Computed values

At the r2SCAN+U+rVV10 level, FeSeCl7 in P1 shows a hole effective mass at 7° from the a axis of 4.3 m_0, a hole eff. mass (10° from [01−1]) of 13 m_0 and a hole eff. mass (22° from [011]) of 20 m_0.
At the rVV10 level, Pb2Se3 in R-3m (remark: without LO-TO splitting) shows a maximum zone-center phonon frequency (no LO-TO splitting) of 139 1/cm.
At the derived from diffusion Monte Carlo on cohesion (with LDA's fixed nodes) and from the RPA on formation and cohesion (on r2SCAN's orbitals) level, boron oxide in R-3c shows a RPA underbinding in the cohesive energy of 0.44 eV per atom.
At the r2SCAN level, V2Ta2PbO11 in R-3m shows a cell volume per atom of 15.1 Å³/atom.
According to r2SCAN with HSE06 band edges, vanadium on the Hf site in α-hafnium tungstate has a number of unpaired electrons in the +1 charge state of 0.00, a number of unpaired electrons in the 0 charge state of 1, a number of unpaired electrons in the -1 charge state of 2 and a number of unpaired electrons in the -2 charge state of 3.
At the HSE06 level, the (100) surface of Zr2Rh2Au in P4/mbm (3.7 Å film) shows an average DOS within approximately ±0.2 eV of the Fermi level of 0.877 states/eV per atom.
At the r2SCAN level, Pd2Mg3Sr4 in C2/m shows an elastic stiffness C11 of 33.7 GPa, an elastic stiffness C12 of 24.7 GPa, an elastic stiffness C13 of 13.6 GPa, an elastic stiffness C22 of 45.9 GPa, an elastic stiffness C23 of 19.2 GPa and an elastic stiffness C33 of 37.8 GPa.
At the r2SCAN level, Fe3Co3Pt2 in Amm2 shows a formation energy of -0.19 eV per atom.
At the r2SCAN with HSE06 band edges level, Y2C on a ZnO(10-10) substrate (remark: this method failed its lab check) shows a φ_Bn of -0.24 eV and a φ_Bp of 2.74 eV.
According to r2SCAN, the (1 0 0) surface of Ni2CaO4 in Pbcm has an E_surf of 0.98 J/m².
According to r2SCAN, CuY3SiSe7 in P6_3 has a static k value of 16.4.
According to r2SCAN+rVV10, Pt2Te3S in C2/m has a number of 5d electrons per platinum atom in filled states of 8.7, a platinum 5d band centre (filled states only, Fermi level at zero) of -4.34 eV, a number of 5s electrons per tellurium atom in filled states of 1.9, a tellurium 5s band centre (filled states only, Fermi level at zero) of -11.83 eV, a number of 5p electrons per tellurium atom in filled states of 4.1 and a tellurium 5p band centre (filled states only, Fermi level at zero) of -3.56 eV.